PBE run on Sc2In2AlN5 (Cm) finished: cell volume = 233.4 Å³, number of formula units Z = 2